{"compound": "half-Heusler MgPtSb", "space_group": "F-43m", "method": "r²SCAN", "CV at 50 K [J/(mol K)]": 26.1, "CV at 100 K [J/(mol K)]": 50.4, "CV at 200 K [J/(mol K)]": 66.6, "CV at 298 K [J/(mol K)]": 71.1, "CV at 600 K [J/(mol K)]": 73.8, "CV at 1000 K [J/(mol K)]": 74.4}
{"compound": "monoclinic manganese metagermanate (MnGeO3)", "method": "r2SCAN+U", "CV at 50 K [J/(mol K)]": 13.5, "CV at 100 K [J/(mol K)]": 40.5, "CV at 200 K [J/(mol K)]": 75.5, "CV at 298 K [J/(mol K)]": 94.0, "CV at 600 K [J/(mol K)]": 114.5, "CV at 1000 K [J/(mol K)]": 121.0}